{"formula": "orthorhombic CaScSn", "sg": "#62", "xc": "DFT (r2SCAN)", "Fermi-level density of states g(EF) in the presence of SOC [per eV per atom]": 0.55}
{"formula": "Y2HfIr2In3", "sg": "Amm2", "xc": "DFT (r2SCAN)", "Fermi-level density of states g(EF) in the presence of SOC [per eV per atom]": 0.48}
{"formula": "Zr2AlSb3", "sg": "P-4m2", "xc": "DFT (r2SCAN)", "Fermi-level density of states g(EF) in the presence of SOC [per eV per atom]": 0.35}
{"formula": "tetragonal Sr₄AuIn₃", "sg": "#123", "xc": "DFT (r2SCAN)", "Fermi-level density of states g(EF) in the presence of SOC [per eV per atom]": 0.55}
{"formula": "tetragonal Ca₂Pd₃PtGa₄", "sg": "#115", "xc": "DFT (r2SCAN)", "Fermi-level density of states g(EF) in the presence of SOC [per eV per atom]": 0.50}
{"formula": "tetragonal Ca₃Hg₂", "sg": "#127", "xc": "DFT (r2SCAN)", "Fermi-level density of states g(EF) in the presence of SOC [per eV per atom]": 0.69}
{"formula": "orthorhombic HfPt₂Al₃", "sg": "#26", "xc": "DFT (r2SCAN)", "Fermi-level density of states g(EF) in the presence of SOC [per eV per atom]": 0.41, "E_coh (SOC) [eV/atom]": 5.47}
{"formula": "hexagonal Sc₃NiRu₂Sn₃", "sg": "#189", "xc": "DFT (r2SCAN)", "Fermi-level density of states g(EF) in the presence of SOC [per eV per atom]": 0.69}
{"formula": "tetragonal SrCaAu", "sg": "#107", "xc": "DFT (r2SCAN)", "Fermi-level density of states g(EF) in the presence of SOC [per eV per atom]": 0.86}
{"formula": "cubic V₆RhIr", "sg": "#200", "xc": "DFT (r2SCAN)", "Fermi-level density of states g(EF) in the presence of SOC [per eV per atom]": 0.49, "E_coh (SOC) [eV/atom]": 5.40}
{"formula": "tetragonal HfNiIrGa", "sg": "#119", "xc": "DFT (r2SCAN)", "Fermi-level density of states g(EF) in the presence of SOC [per eV per atom]": 0.30}
{"formula": "orthorhombic Sc₈IrIn₂", "sg": "#71", "xc": "DFT (r2SCAN)", "Fermi-level density of states g(EF) in the presence of SOC [per eV per atom]": 0.67}
{"formula": "orthorhombic BaPt₂Ga₄", "sg": "#71", "xc": "DFT (r2SCAN)", "Fermi-level density of states g(EF) in the presence of SOC [per eV per atom]": 0.33}
{"formula": "Nb2PtSn", "sg": "P4/mmm", "xc": "DFT (r2SCAN)", "Fermi-level density of states g(EF) in the presence of SOC [per eV per atom]": 0.67}
{"formula": "tetragonal CoPt₂Zn", "sg": "#139", "xc": "DFT (r2SCAN)", "Fermi-level density of states g(EF) in the presence of SOC [per eV per atom]": 0.40, "E_coh (SOC) [eV/atom]": 4.43}
{"formula": "monoclinic AuZn₈Ga₂", "sg": "#12", "xc": "DFT (r2SCAN)", "Fermi-level density of states g(EF) in the presence of SOC [per eV per atom]": 0.25}
{"formula": "orthorhombic Fe₃RhPt₄", "sg": "#51", "xc": "DFT (r2SCAN)", "Fermi-level density of states g(EF) in the presence of SOC [per eV per atom]": 0.62, "E_coh (SOC) [eV/atom]": 5.22}
{"formula": "TaAu5", "sg": "P-62m", "xc": "DFT (r2SCAN)", "Fermi-level density of states g(EF) in the presence of SOC [per eV per atom]": 0.32}
{"formula": "cubic K₆Na₁₄MgTl₁₈", "sg": "#200", "xc": "DFT (r2SCAN)", "Fermi-level density of states g(EF) in the presence of SOC [per eV per atom]": 0.03}
{"formula": "hexagonal Er₆MnTe₂", "sg": "#189", "xc": "r2SCAN+rVV10", "remark": "4f levels left out", "Fermi-level density of states g(EF) in the presence of SOC [per eV per atom]": 0.61}